- As4 Cr1 La2 Ni3 (space group P-4m2, #115): r²SCAN volume per atom 17.7 Å³/atom
- Co3 Ga2 Ta1 (space group P-3m1, #164): r²SCAN minimum plasma frequency over all directions 2.01 eV, intraband plasma frequency maximised over crystal directions 2.31 eV, Drude plasma frequency for E ∥ a 2.01 eV, ωp,b 2.01 eV, ωp,c 2.31 eV, root-mean-square Fermi speed ⟨v_F²⟩^(1/2) 3.10 10⁵ m/s
- Ag1 Mg1 O6 Se2 (space group C2/m, #12): r²SCAN shifted to the HSE06 gap computed E_onset − Eg 0.07 eV, optical absorption edge at 10 μm⁻¹ (direct transitions only) 2.18 eV, α at 589 nm (direct transitions only) 0.00 per μm, ideal solar cell efficiency η (thickness L = 0.5 μm, direct absorption) 17.9 %
- Gd2Mo3O12 (space group Pba2): r²SCAN ΔEf -2.69 eV/atom